Q: What does DFT-HSE06 give for a random solid solution of Zr0.95Ti0.05O2 [P21/c]?
A: The calculated E_g^SOC is 4.63 eV.

Q: What does DFT-PBEsol give for Ca2CuO4 [I4/mmm]?
A: The elastic constant C33 is 281.7 GPa, the elastic constant C44 is 63.01 GPa, the ν_VRH is 0.282, the polycrystalline longitudinal sound velocity is 7.224 km/s, the speed of sound (shear waves, polycrystal) is 3.979 km/s and the Debye temperature from elastic wave velocities is 585.0 K.

Q: What does DFT-r2SCAN give for SrCdGa3 [I-4m2]?
A: The cadmium 4d occupation number per atom is 9.9, the Cd 4d-band center vs. E_F (occupied states) is -9.40 eV, the gallium 4s occupation number per atom is 1.2, the Ga 4s-band center vs. E_F (occupied states) is -6.60 eV, the gallium 4p occupation number per atom is 2.6 and the Ga 4p-band center vs. E_F (occupied states) is -2.93 eV.

Q: What does r²SCAN+rVV10 give for KIn5Se8 [C2/m]?
A: The mean net atomic charge of K from Bader analysis is 0.84 e, the mean net atomic charge of In from Bader analysis is 1.21 e and the mean net atomic charge of Se from Bader analysis is -0.86 e.